Computed values

CdMnSSe (R3m) / SevenNet-l3i5 (machine-learned potential) (remark: not the ground state) / unit cell volume (hexagonal axes): 249.4 Å³ / number of formula units Z: 3 / volume per atom: 20.79 Å³
A15 Nb<sub>3</sub>Sn / PET-OMat-S (machine-learned potential) / volume of the unit cell: 151.4 Å³ / number of atoms in the cell: 8 / volume per atom: 18.93 Å³
AlB2-type CrB<sub>2</sub> / revPBE / unit cell volume (3 atoms): 23.49 Å³ / volume per atom: 7.830 Å³
L10 NiPt (P4/mmm) / r²SCAN / volume of the unit cell: 26.24 Å³ / number of formula units Z: 1
Hg<sub>2</sub>ZnTe<sub>3</sub> (P-3m1) / HSE / unit-cell volume (6 atoms): 159.4 Å³ / volume per atom: 26.56 Å³
AsS (P-3m1) / DFT-LDA (remark: doubtful: it relaxed to a cell whose proportions differ from the given one's by over 8%) / unit cell volume: 236.1 Å³ / number of formula units Z: 6 / volume per atom: 19.68 Å³
AgCd2GaS4 (I-42m) / r²SCAN / volume of the unit cell (16 atoms): 374.9 Å³
CaY<sub>3</sub>Ti<sub>4</sub>O<sub>12</sub> (Pm) / r²SCAN / unit-cell volume: 228.2 Å³ / number of atoms in the cell: 20
SrB<sub>6</sub> (Pm-3m) / HSE / conventional cell volume (Z = 1): 73.20 Å³
Na6Al2As3P (Cm) / r²SCAN / cell volume V: 567.0 Å³ / number of formula units Z: 2
MgPb<sub>2</sub>TeO<sub>6</sub> (Fm-3m) / SevenNet-l3i5 (machine-learned potential) / unit cell volume (Z = 4): 526.5 Å³
CFN (Imm2) / rVV10 / cell volume V (Z = 2): 93.80 Å³
Cs2TaCl6 (Fm-3m) / GGA-PBE / conventional cell volume: 1206 Å³ / number of formula units Z: 4
KRuO<sub>2</sub> (C2/m) / r2SCAN+rVV10 / volume of the conventional unit cell (Z = 2): 99.68 Å³
V2PtNiSi4 (Pm) / GGA-PBE / volume of the conventional unit cell: 111.6 Å³ / number of atoms in the cell: 8 / volume per atom: 13.95 Å³
LiTl<sub>5</sub>Ag<sub>4</sub>S<sub>10</sub> (C2/m) / r2SCAN+rVV10 / unit cell volume: 808.4 Å³ / number of atoms in the cell: 40
CuAl<sub>4</sub> (R-3m) / SevenNet-0 (machine-learned potential) (remark: doubtful: it relaxed to a cell whose proportions differ from the given one's by over 8%) / cell volume (hexagonal axes): 231.9 Å³ / number of atoms in the cell: 15
Ti<sub>3</sub>WIr<sub>2</sub> (P4/mmm) / r²SCAN / unit-cell volume (6 atoms): 90.96 Å³ / volume per atom: 15.16 Å³
CsCl-type VMn / DFT-LDA / cell volume (Z = 1): 22.24 Å³
LiYPd<sub>2</sub> (Fm-3m) / r²SCAN / cell volume V: 289.3 Å³ / number of formula units Z: 4
Cs₂WBr₆ (Fm3̄m, no. 225) / r2SCAN+D3(BJ)-ATM / unit cell volume: 1207 Å³ / number of formula units Z: 4
MgTiRhPt (P-42m) / HSE / unit cell volume (Z = 4): 240.2 Å³
ordered Mo<sub>0.25</sub>W<sub>0.75</sub>Te<sub>2</sub> (Pm) / HSE06+D3(BJ) / volume of the conventional unit cell (12 atoms): 282.5 Å³
orthorhombic CaZrO3 (Pnma) / r2SCANh / volume of the unit cell: 256.6 Å³ / number of formula units Z: 4 / volume per atom: 12.83 Å³
BaGe3 (P63/mmc) / r²SCAN / unit-cell volume: 208.5 Å³ / number of formula units Z: 2 / volume per atom: 26.06 Å³
HIO<sub>3</sub> (P2<sub>1</sub>2<sub>1</sub>2<sub>1</sub>) / HSE06+D3 / unit cell volume: 244.2 Å³ / number of atoms in the cell: 20
WTiO<sub>4</sub> (Cmmm) / GGA-PBEsol / unit-cell volume: 129.2 Å³ / number of atoms in the cell: 12
YGaCO (R-3m) / r²SCAN / volume of the unit cell (hexagonal axes, Z = 6): 328.3 Å³
LaFe5O12 (P-31m) / r²SCAN / conventional cell volume (18 atoms): 188.6 Å³
Zr<sub>2</sub>WOs<sub>3</sub> (R-3m) / r²SCAN / conventional cell volume (hexagonal axes, 18 atoms): 309.6 Å³ / volume per atom: 17.20 Å³
AgTaO<sub>3</sub> (R-3c) / r2SCAN+rVV10 / unit cell volume (hexagonal axes): 360.0 Å³ / number of atoms in the cell: 30
TaRuRhAl (P4mm) / GGA-PBEsol / unit-cell volume: 57.43 Å³ / number of atoms in the cell: 4 / volume per atom: 14.36 Å³